formula; space group; functional; remark; result
Mn4AlSnC2; P-6m2; HISS; not the ground state; magnetic moment 11.67 μB per formula unit
Y3ThP4; No. 65; r²SCAN; -; net magnetic moment 0.00 μB/formula unit
LiCo2GaO4; No. 121; mBJ; -; net moment per formula unit 0.00 μB
Pt2MgCoO4; No. 10; GGA-PBEsol; -; total spin moment 0.26 μB per formula unit